r²SCAN+rVV10 shifted to the HSE06 gap predicts that rhombohedral K3CeTm3S8 (space group R-3m) has a refractive index at 589 nm (across c) of 2.36 and a refractive index at 589 nm (along c) of 2.12. r²SCAN+rVV10 shifted to the HSE06 gap predicts that monoclinic K3Ce2AcSe6 (space group C2/m) has a refractive index at 589 nm (perpendicular to the ab plane) of 2.02, a refractive index at 589 nm (along b) of 2.13 and a refractive index at 589 nm (along a) of 2.13.